Simulation summary

At the GGA-PBEsol level, ordered Cd0.5Hg0.5S0.875Se0.125 (P3m1, trigonal) shows a lowest zone-center optical phonon frequency (negative if imaginary) of 15.35 cm^-1.

At the r2SCAN meta-GGA level, V10Si6N (P-31m) shows a V 3d electron count per atom (filled states) of 4.0, an occupied V 3d band center relative to the Fermi level of -2.29 eV, a Si 3p electron count per atom (filled states) of 3.0, an occupied Si 3p band center relative to the Fermi level of -4.04 eV, a N 2p electron count per atom (filled states) of 4.1 and an occupied N 2p band center relative to the Fermi level of -6.07 eV.